Calculated properties

r²SCAN run on AlZn7La2 (P-4m2, #115) finished: magnetic moment = 0.00 μB per formula unit
r²SCAN+rVV10 run on TiSe (P-6m2, #187) finished: total spin moment = 0.00 μB per formula unit
r²SCAN run on CeIrAl (Pnma) (remark: the magnetic order is undecided) finished: M_tot per f.u. = 0.00 μB
r²SCAN run on ErOF (R-3m) (remark: 4f moments left out) finished: magnetic moment per formula unit = 0.00 μB